DFT results

| Crystal | Space group | Method | Result |
|---|---|---|---|
| Mg2HgZnPo4 | I-4 | r²SCAN+rVV10 | cell volume V 566.4 Å³; number of formula units Z 2; volume per atom 35.40 Å³ |
| ordered YSb0.2P0.8 | R-3m | r²SCAN | volume of the conventional unit cell (hexagonal axes) 724.5 Å³; number of atoms in the cell 30; volume per atom 24.15 Å³ |
| MnCo2Ga3 intermetallic | P4/mmm | r²SCAN | volume of the unit cell (Z = 1) 73.98 Å³ |
| Cd2Zn3SeTe4 | R3m | Stillinger-Weber (force field) | conventional cell volume (hexagonal axes) 878.8 Å³; number of formula units Z 3 |
| PbCu3TeO7 | Pnma | r²SCAN+U | unit cell volume (48 atoms) 589.9 Å³ |
| Ti4In2CO | P-3m1 | SOGGA | volume of the conventional unit cell 114.0 Å³; number of formula units Z 1 |
| hafnium vanadium oxide HfVO4 | Cm | PET-OMat-S (machine-learned potential) | unit cell volume 326.3 Å³; number of atoms in the cell 24; volume per atom 13.59 Å³ |
| TiS | P63/mmc | SevenNet-l3i5 (machine-learned potential) | unit-cell volume (Z = 2) 59.39 Å³; volume per atom 14.85 Å³ |
| cesium cobalt iron oxide CsCoFeO4 | P31c | r²SCAN+U | unit-cell volume (Z = 2) 255.6 Å³ |
| MgRh3 | I4/mmm | r²SCAN | unit-cell volume 113.2 Å³; number of formula units Z 2 |
| TiMn4Al intermetallic | F-43m | r²SCAN | volume of the conventional unit cell (24 atoms) 289.6 Å³ |
| cobalt zirconium silicide Co2ZrSi2 | I4/mmm | GGA-PBEsol | unit cell volume (Z = 2) 131.4 Å³ |